Simulation summary

LaMgRh2Si2 [No. 164]
functional: r2SCAN
E_hull: 23 meV/atom
E_coh: 5.23 eV/atom
total density of states (TDOS) at EF: 0.45 per eV per atom
Sommerfeld parameter γ from the bare DOS at EF: 6.36 mJ/(mol K²)
calculated density: 6.48 g/cm^3